Calculated properties

| formula | symmetry | system | method | remark | energy of formation [eV/atom] |
|---|---|---|---|---|---|
| Ta3NiB3 | Cmcm | - | r²SCAN | - | -0.8 |
| ordered Cd0.4Hg0.6S0.4Te0.6 | Imm2 | - | r²SCAN | - | -0.2 |
| SrBa2SeO6 | Fm-3m | - | r²SCAN | - | -2.3 |
| Cu4Y3Ge4 | Immm | - | r²SCAN | - | -0.7 |
| Zn2BaK2Se4 | C2/m | - | r2SCAN+rVV10 | - | -1.4 |
| SrIr2O5 | P-1 | - | r²SCAN | - | -1.4 |
| IrCrSi2 | P2_1/c | spin polarisation off | r²SCAN | - | -0.4 |
| BiCuSb2 | C2/m | - | r2SCAN+rVV10 | - | 0.0 |
| MoCaSrBaO6 | F-43m | - | r²SCAN | - | -2.9 |
| CoMnY2 | R3m | - | r2SCAN+rVV10 | - | 0.0 |
| BaAu2P2 | P21/m | - | optB86b-vdW | doubtful: it includes the strain energy of another functional's geometry | -0.5 |
| Mg6Pt5Cu | P2/m | - | r²SCAN | - | -0.8 |
| BeNiHfS4 | P3m1 | - | r2SCAN+rVV10 | - | -1.1 |
| ordered Y2In0.5Ga0.5N | P-6m2 | - | HSE06 | - | -1.1 |
| Fe4Ti4Si7 | I4/mmm | - | r²SCAN | - | -0.6 |
| Ti4CoRh | P4/mmm | - | r²SCAN | - | -0.5 |
| La5Ir2Au | I4/mcm | - | r²SCAN | - | -0.7 |
| ordered Al0.5Ga0.5In3N3P | Cm | - | SG4 | doubtful: it includes the strain energy of another functional's geometry | -0.1 |
| MgZn5S3Te3 | P3m1 | - | HSE06 | doubtful: it includes the strain energy of another functional's geometry | -0.8 |
| HfLaC | Pmmn | - | optB88-vdW | - | -0.5 |
| Fe8Ga | R-3 | - | r²SCAN | - | -0.1 |
| SrPt2As2 | P4/nmm | - | r²SCAN | - | -0.8 |
| Ag3SeF | R3 | - | r²SCAN | - | -0.5 |
| Tl5Ce3 | Cmcm | - | r²SCAN | - | -0.4 |
| Zr4N | Pm-3m | - | SCAN | - | -0.8 |
| CoFeC | P2/m | 1/1 superlattice | r²SCAN | doubtful: it includes the strain energy of another functional's geometry | 0.2 |
| SnSF2 | P4/nmm | - | r²SCAN | - | -1.8 |
| AuLaS2 | Pmma | - | MACE-MPA-0 (machine-learned potential) | - | -1.3 |
| ordered Mg0.5Cd0.5O | I-42d | - | LDA | - | -2.0 |
| MgIrPtGa | F-43m | - | r²SCAN | - | -0.6 |
| BaNi(SeO3)2 | Pnma | - | r2SCAN+U | - | -1.6 |
| Ni7Ag | R-3m | - | r²SCAN | - | 0.1 |